r²SCAN run on Sc4PSe3 (Pm-3m, no. 221) finished: unit cell volume (Z = 1) = 159.1 Å³
r2SCAN+rVV10 run on InGa2AlO6 (Pna21) finished: unit cell volume = 428.4 Å³, number of formula units Z = 4, volume per atom = 10.71 Å³
r²SCAN run on D022 zirconium trialuminide finished: unit cell volume (Z = 2) = 139.4 Å³
HSE06 run on lithium niobite (LiNbO2) finished: unit cell volume = 75.36 Å³, number of atoms in the cell = 8
GGA-PBEsol run on SnHfPb2O6 (Pmm2, no. 25) finished: unit cell volume (10 atoms) = 138.7 Å³
r²SCAN run on In4GeS3 (Pmmn, no. 59) finished: unit cell volume = 416.4 Å³, number of formula units Z = 2
optPBE-vdW run on NbTa2S6 (Cm, no. 8) finished: unit cell volume = 366.1 Å³, number of atoms in the cell = 18
r2SCAN+rVV10 run on K2Ge3Te5 (C2/m, no. 12) finished: unit cell volume = 664.6 Å³, number of formula units Z = 2
SevenNet-0 (machine-learned potential) run on InGaO3 (R3c) finished: unit cell volume (hexagonal axes) = 345.5 Å³, number of atoms in the cell = 30, volume per atom = 11.52 Å³
r²SCAN run on Cu3In3SeS5 (P31m) finished: unit cell volume (12 atoms) = 262.2 Å³
WC run on Ag2CaS4 (I4_1/a, no. 88) finished: unit cell volume = 575.8 Å³, number of formula units Z = 4
MACE-MPA-0 (machine-learned potential) run on InAg2 (R-3m, no. 166) finished: unit cell volume (hexagonal axes, 9 atoms) = 181.5 Å³
WC run on Al2YSi2 (P-3m1, no. 164) finished: unit cell volume (5 atoms) = 98.91 Å³
r²SCAN run on Cu3La2NaP3 (P6_3/mmc, no. 194) finished: unit cell volume (18 atoms) = 351.0 Å³
MACE-MPA-0 (machine-learned potential) run on BaCaZr2O6 (P4/mmm) finished: unit cell volume = 149.0 Å³, number of formula units Z = 1
SevenNet-0 (machine-learned potential) run on HfZr3CN3 (P3m1) finished: unit cell volume = 98.89 Å³, number of atoms in the cell = 8
HSE06 run on NbSrSe3 (Pm-3m, no. 221) finished: unit cell volume (Z = 1) = 129.3 Å³
GGA-PBEsol run on MgCd2Se2Te (Imm2) finished: unit cell volume (Z = 2) = 354.1 Å³
MACE-MPA-0 (machine-learned potential) run on Ga3PNSb (Cm, no. 8) finished: unit cell volume = 236.1 Å³, number of atoms in the cell = 12
r2SCAN+rVV10 run on MgSrRb2I6 (R-3, no. 148) finished: unit cell volume (hexagonal axes) = 1286 Å³, number of formula units Z = 3, volume per atom = 42.88 Å³
r²SCAN run on MnHfSb2 (P-3m1, no. 164) finished: unit cell volume = 93.68 Å³, number of atoms in the cell = 4, volume per atom = 23.42 Å³
r²SCAN run on In2Pd9Ta (P4/mmm, no. 123) finished: unit cell volume (Z = 1) = 188.6 Å³, volume per atom = 15.72 Å³
r2SCAN+rVV10 run on Pt2CsSe3 (R-3m, no. 166) finished: unit cell volume (hexagonal axes) = 1004 Å³, number of formula units Z = 6
r²SCAN run on SnAl2ZnP4 (I-4, no. 82) finished: unit cell volume (16 atoms) = 344.2 Å³
GGA-PBEsol run on VGa (Cmcm) finished: unit cell volume (Z = 4) = 109.7 Å³
rev-vdW-DF2 run on TiZrSi (P-62m, no. 189) finished: unit cell volume = 157.7 Å³, number of formula units Z = 3
GGA-PBEsol run on Co2CaP2 (I4/mmm, no. 139) finished: unit cell volume (Z = 2) = 136.0 Å³
r2SCAN+D4 run on In2BaO4 (R-3m, no. 166) finished: unit cell volume (hexagonal axes, Z = 3) = 359.4 Å³, volume per atom = 17.11 Å³
GGA-PBEsol run on In3GaP2Sb2 (Fmm2) finished: unit cell volume = 904.3 Å³, number of atoms in the cell = 32
r²SCAN run on AlInCaGe2 (P3m1, no. 156) finished: unit cell volume = 116.9 Å³, number of atoms in the cell = 5
r²SCAN run on Cu7Rh2 (Fmmm, no. 69) finished: unit cell volume = 433.7 Å³, number of atoms in the cell = 36
GGA-PBEsol run on C15 Bi2K finished: unit cell volume (Z = 8) = 843.7 Å³